First-principles data

Crystal, Space group, Method, Result
BiScAl2O6, I-42m, r2SCAN, cell volume (Z = 2) 200.7 Å³
Cu3Co, R-3m, PBEsol, cell volume (hexagonal axes) 133.7 Å³; number of formula units Z 3